According to r2SCAN+rVV10, InAlSe₂S in Cc, no. 9 has an enthalpy of formation of -0.87 eV/atom.
At the r2SCAN+rVV10 level, ordered Sn₁.₅Si₁.₅Pb in P3m1, no. 156 shows an enthalpy of formation of 0.28 eV/atom.
At the LDA level, La₂Cu₂Au₃ in C2/m, no. 12 (remark: doubtful: it includes the strain energy of another functional's geometry) shows an enthalpy of formation of -0.50 eV/atom.
At the r²SCAN level, Ca₂ScNpN₄ in P2/m, no. 10 shows an enthalpy of formation of -1.62 eV/atom.
According to r2SCAN+SOC, A15 V₃Ir has an enthalpy of formation of -0.57 eV/atom.
According to PBEsol, LaZnAg₃Si₂ in Amm2, no. 38 has an enthalpy of formation of -0.37 eV/atom.
At the HSE06 level, HfIr₂Zn in Fm3̄m, no. 225 shows an enthalpy of formation of -0.89 eV/atom.
At the HSE06 level, Ti₅Zr in P6̄2m, no. 189 (remark: doubtful: it includes the strain energy of another functional's geometry) shows an enthalpy of formation of 0.03 eV/atom.